DFT results

1T-Ta2CS2 [P-3m1, trigonal] by r²SCAN+rVV10 → heat capacity per unit mass at 300 K 0.237 J g⁻¹ K⁻¹, C_el 1.0 J/(mol K)
KAuAmSe3 [Cmcm] by r²SCAN+rVV10 → E_hull 54 meV/atom, atomization energy per atom 3.74 eV/atom, density of states at the Fermi energy 0.36 per eV per atom, bare electronic specific heat coefficient γ 5.10 mJ/(mol K²), crystal density 7.41 g cm⁻³, energy of formation including the spin-orbit interaction -1.193 eV/atom
LaUPu2O8 [Pmmm, orthorhombic] by r2SCAN → E_hull 30 meV/atom, atomization energy per atom 6.85 eV/atom, density of states at the Fermi energy 0.45 per eV per atom, bare electronic specific heat coefficient γ 12.8 mJ/(mol K²), crystal density 10.13 g cm⁻³, energy of formation including the spin-orbit interaction -3.657 eV/atom
Hf2Si [I4/mcm, tetragonal] by r²SCAN, quasi-harmonic to first order, at constant pressure, with the electrons' part, if any → heat capacity at constant pressure at 300 K (r2SCAN) 70.2 J/(mol K)